bilayer GeTe
functional: r²SCAN+rVV10
remark: this method failed a lab check: normal stiffness
normal stiffness per unit area: 48.8 GPa/nm

Ta2AgF12 bilayer
functional: r²SCAN+rVV10
remark: this method failed a lab check: normal stiffness
normal stiffness per unit area: 49.7 GPa/nm